Computed values

With r2SCAN with HSE06 band edges, we obtain for Sm on Ca's site in Ca4GeN4 (P21/c) (site 4e at 0.05 0.08 0.38, in the growth that favours it most) an energy of formation for net charge +1 with the electron chemical potential at the VBM of -1.28 eV and an energy of formation for net charge 0 with the electron chemical potential at the VBM of 1.16 eV.